Simulation summary

MnFe2Ni in I4/mmm | PBEsol+DMFT | largest local d moment surviving at long times in the paramagnet 1.593 Bohr magnetons | largest instantaneous d-shell magnetic moment 2.555 Bohr magnetons